triclinic C₂₂H₁₂N₂O₂S (P1̄), at 0.5 GPa
functional: r2SCAN+D3(BJ)
remark: doubtful: the cell isn't fully relaxed
electron effective mass: 4.51 m_e

tetragonal ZnHgMg₂Se₄ (I4̄2m)
functional: r2SCAN+rVV10
electron effective mass: 0.16 m_e